Task: estimate the HSE06 result for the (100) face of Sb1 Si1 V1 (P4/nmm) (thickness t = 3.5 Å).
Answer: surface ionisation energy 4.5 eV

Q: What does r2SCAN+SOC give for K1 Sb1 Sn1 (P6_3mc)?
A: The spin-orbit-induced spin splitting in the valence band is 95 meV, the linear spin-splitting coefficient for holes is 1.3 eV Å and the spin-orbit-induced spin splitting in the conduction band is 13 meV.